wurtzite MgTe was studied in r2SCAN, where its volume of the unit cell equals 134.9 Å³ and its number of formula units Z equals 2. Ti2BC (C2/m, No. 12) was studied in r2SCAN, where its volume of the conventional unit cell (16 atoms) equals 171.5 Å³. BiCd6Sr (P4/mmm, No. 123) was studied in PBE, where its unit cell volume (8 atoms) equals 207.6 Å³. Ni2La5SrN6 (P4/mmm, No. 123) was studied in r2SCAN, where its unit cell volume (Z = 1) equals 248.4 Å³ and its volume per atom equals 17.74 Å³. Within PBEsol, ZrMo4 (I4/m) is found to have a cell volume V (10 atoms) of 162.7 Å³. Pb3GeSn2 (P3m1, No. 156) was studied in PET-OMAD-S (machine-learned potential), where its unit cell volume (6 atoms) equals 215.5 Å³ and its volume per atom equals 35.91 Å³. Within PBEsol, MoSnO5 (Pm, No. 6) is found to have a conventional cell volume of 94.25 Å³, a number of atoms in the cell of 7 and a volume per atom of 13.46 Å³. Within r2SCAN, Ga2Fe4O9 (C2/m, No. 12) is found to have a conventional cell volume (Z = 4) of 653.4 Å³. IrKS2 (P-3m1, No. 164) was studied in PBEsol, where its cell volume V (Z = 1) equals 79.50 Å³. Within PBE, MgLi2Sb (P4/mmm, No. 123) is found to have a unit cell volume of 78.83 Å³ and a number of atoms in the cell of 4. CuAl2-type TiN2 was studied in PBE, where its cell volume V equals 100.3 Å³ and its number of atoms in the cell equals 12. C14H8S6 (P21/c) was studied in r2SCAN+D3(BJ), where its conventional cell volume (Z = 4) equals 1435 Å³ and its volume per atom equals 12.81 Å³. InHgPdBa (R3m, No. 160) was studied in LDA, where its unit cell volume (hexagonal axes) equals 320.4 Å³, its number of atoms in the cell equals 12 and its volume per atom equals 26.70 Å³. Be8Ru3Ti (P3m1, No. 156) was studied in r2SCAN, where its unit cell volume equals 116.0 Å³ and its number of atoms in the cell equals 12. Zn2Cd2Mg2Se5S (C2, No. 5) was studied in LDA, where its conventional cell volume equals 588.5 Å³ and its number of formula units Z equals 2. Within MACE-MPA-0 (machine-learned potential), ZnIr3 (P-6m2, No. 187) is found to have a unit cell volume (4 atoms) of 57.50 Å³. NiPO4 (C2/c) was studied in r2SCAN+rVV10, where its unit-cell volume (Z = 4) equals 234.7 Å³ and its volume per atom equals 9.780 Å³. ScBr3 (R-3, No. 148) was studied in rVV10, where its volume of the unit cell (hexagonal axes, 24 atoms) equals 722.6 Å³ and its volume per atom equals 30.11 Å³. Within r2SCAN, HfV2Al4 (I4/mmm) is found to have a unit-cell volume of 217.6 Å³ and a number of atoms in the cell of 14. Within PBEsol, Zn2Au2LaBa (P-3m1, No. 164) is found to have a unit-cell volume of 147.7 Å³ and a number of formula units Z of 1. Within r2SCAN, Mg2BaSb2O8 (R-3, No. 148) is found to have a cell volume (hexagonal axes, Z = 3) of 556.1 Å³. Within PBEsol, Si3CGe2 (I-4m2, No. 119) is found to have a cell volume V of 205.3 Å³ and a number of formula units Z of 2. rock-salt SnSe was studied in WC, where its cell volume equals 215.9 Å³, its number of formula units Z equals 4 and its volume per atom equals 26.98 Å³. SnMgGe2Sb4 (Cm, No. 8) was studied in r2SCAN, where its unit cell volume equals 426.3 Å³, its number of atoms in the cell equals 16 and its volume per atom equals 26.64 Å³.